compound & space group & functional & result \\
\hline
LaMgON & Pmc21 & r2SCAN shifted to the HSE06 gap & static refractive index n(0) 2.22; electronic dielectric constant 4.91; n at 589 nm 2.37; Δn (long-wavelength limit) 0.057; birefringence (λ = 589 nm) 0.084; optical absorption edge at 1 μm⁻¹ (direct transitions only) 2.34 eV \\
Ca2ZrVO6 & P2_1/c, monoclinic & r2SCAN+U & stiffness matrix element C46 6.4 GPa \\